First-principles data

Task: estimate the HSEsol result for intermetallic Rh3Ni3Ag2Al8 in P4/mmm, #123.
Answer: unit cell volume (Z = 1) 210.2 Å³

Task: estimate the PET-MAD-S 1.6 (machine-learned potential) result for the indium aluminum nitride InAlN2 in P4/mmm, #123.
Answer: unit cell volume 42.51 Å³, number of formula units Z 1 and volume per atom 10.63 Å³

Task: estimate the r²SCAN result for ordered Sc3Ga0.5Al0.5 in Pm-3, #200.
Answer: unit cell volume (8 atoms) 171.6 Å³

Task: estimate the PET-OMat-S (machine-learned potential) result for HfTiGeSi3 in C2, #5.
Answer: unit cell volume 188.8 Å³ and number of atoms in the cell 12